First-principles data

When Nd₁₀OSe₁₄ [I4₁/acd] is calculated with optB86b-vdW, the conventional cell volume (200 atoms) is 5054 Å³.